compound, symmetry, system, functional, result
BaAs2O6, P-31m, at 300 K, DFT-r2SCAN, median speed (heat carriers along the worst direction) 2.2 km/s; median lifetime (heat carriers along the worst direction) 16 ps
NdPS, Pnma, at 300 K, DFT-r2SCAN, median speed (heat carriers along the worst direction) 1.9 km/s; median lifetime (heat carriers along the worst direction) 21 ps
RbTbCdTe3, Cmcm, at 300 K, r2SCAN+rVV10, median speed (heat carriers along the worst direction) 0.84 km/s; median lifetime (heat carriers along the worst direction) 17 ps
RhSbSe4, C2/m, at 300 K, r2SCAN+rVV10, median speed (heat carriers along the best direction) 2.1 km/s; median lifetime (heat carriers along the best direction) 24 ps
WMoTe3Se, P-6m2, at 600 K, r2SCAN+rVV10, median speed (heat carriers along the worst direction) 1.3 km/s; median lifetime (heat carriers along the worst direction) 76 ps
GaTeCl, Pnnm, at 600 K, r2SCAN+rVV10, median speed (heat carriers along the worst direction) 1.1 km/s; median lifetime (heat carriers along the worst direction) 22 ps
TiP2S6, Fdd2, at 600 K, DFT-r2SCAN, median speed (heat carriers along the best direction) 2.3 km/s; median lifetime (heat carriers along the best direction) 7.3 ps
O'3-sodium nickel dioxide, C2/m, at 600 K, r2SCAN+U, median speed (heat carriers along the worst direction) 2.4 km/s; median lifetime (heat carriers along the worst direction) 3.7 ps
Sr2BiAlS5, Cmc21, at 300 K, DFT-r2SCAN, median speed (heat carriers along the worst direction) 1.7 km/s; median lifetime (heat carriers along the worst direction) 18 ps
Sr2ScGaS5, Cmc21, at 600 K, DFT-r2SCAN, median speed (heat carriers along the best direction) 1.8 km/s; median lifetime (heat carriers along the best direction) 2.5 ps
ScBr3, R-3, at 600 K, r2SCAN+rVV10, median speed (heat carriers along the worst direction) 1.3 km/s; median lifetime (heat carriers along the worst direction) 5.7 ps
aluminium antimonate, Cmmm, at 600 K, DFT-r2SCAN, median speed (heat carriers along the worst direction) 3.2 km/s; median lifetime (heat carriers along the worst direction) 5.9 ps
iron(III) oxyfluoride, Pnma, at 600 K, r2SCAN+U, median speed (heat carriers along the best direction) 2.7 km/s; median lifetime (heat carriers along the best direction) 1.6 ps
Sr2Bi2Se5, P-3m1, at 300 K, r2SCAN+rVV10, median speed (heat carriers along the best direction) 1.1 km/s; median lifetime (heat carriers along the best direction) 9.0 ps
CdAl4As4S, R3m, at 300 K, DFT-r2SCAN, median speed (heat carriers along the worst direction) 2.3 km/s; median lifetime (heat carriers along the worst direction) 130 ps
WTeSe, P-6m2, at 300 K, r2SCAN+rVV10, median speed (heat carriers along the worst direction) 1.3 km/s; median lifetime (heat carriers along the worst direction) 110 ps
RbFe(SO4)2, P-3, at 300 K, r2SCAN+U, median speed (heat carriers) 2.5 km/s
TcO3F, P21/c, at 300 K, r2SCAN+rVV10, median speed (heat carriers) 1.9 km/s; median lifetime (heat carriers) 5.3 ps
Mg2In2SeS4, P-3m1, at 300 K, r2SCAN+rVV10, median speed (heat carriers along the worst direction) 1.8 km/s; median lifetime (heat carriers along the worst direction) 84 ps
K2PdC2, P-3m1, at 300 K, DFT-r2SCAN, median speed (heat carriers) 5.4 km/s
Rb2PtC2, P-3m1, at 300 K, DFT-r2SCAN, median speed (heat carriers along the worst direction) 1.0 km/s; median lifetime (heat carriers along the worst direction) 10 ps
Li2B3O4F3, P212121, at 300 K, DFT-r2SCAN, median speed (heat carriers) 2.2 km/s
tellurium, R-3, at 300 K, r2SCAN+rVV10, median speed (heat carriers along the worst direction) 0.81 km/s; median lifetime (heat carriers along the worst direction) 12 ps
BiScSe3, R3m, at 600 K, r2SCAN+rVV10, median speed (heat carriers along the worst direction) 1.5 km/s; median lifetime (heat carriers along the worst direction) 57 ps
Ba5CrN5, C2/m, at 600 K, r2SCAN+rVV10, median speed (heat carriers along the best direction) 1.9 km/s; median lifetime (heat carriers along the best direction) 12 ps
Cs2NiP2S6, P21/c, at 300 K, r2SCAN+rVV10, median speed (heat carriers along the worst direction) 1.3 km/s; median lifetime (heat carriers along the worst direction) 13 ps